Computed values

Compound; Space group; Theory; Average volume per atom [A^3/atom]
HfZrSiGeO8; #119; PBE; 12